Computed values

Calculations on rhombohedral Ag2 F6 Rb1 Rh1 in #148 (biaxially strained by +0.8% in the (112̄0) plane) with r2SCAN meta-GGA yield a lowest optical-branch frequency at the BZ center (negative for an imaginary mode) of 60.77 cm-1, a mean electronic dielectric constant ε∞ of 2.820 and a long-wavelength refractive index n∞ averaged over polarisation directions of 1.679.

Calculations on tetragonal B1 La1 Rh2 Zn2 in #123 with MACE-MPA-0 (machine-learned potential) yield a lowest optical-branch frequency at the BZ center (negative for an imaginary mode) of 83.77 cm-1.

With DFT (PBEsol), we obtain for tetragonal Fe2 Ni3 Pt1 in #123 a lowest optical-branch frequency at the BZ center (negative for an imaginary mode) of 85.27 cm-1.

With HSE03, we obtain for LuTaS4 in P2/c a lowest optical-branch frequency at the BZ center (negative for an imaginary mode) of 65.33 cm-1.

Calculations on trigonal As3 Ga5 In1 Sb3 in #156 with N12 yield a lowest optical-branch frequency at the BZ center (negative for an imaginary mode) of 33.34 cm-1.